Calculated properties

YMn2Al5 (I4/mmm) by r2SCAN => energy above the convex hull 59 meV atom⁻¹, E_coh per atom 3.92 eV/atom, density of states at the Fermi energy 0.31 per eV per atom, Sommerfeld constant without mass enhancement 5.92 mJ/(mol K²), crystallographic density D_x 4.17 g/cm3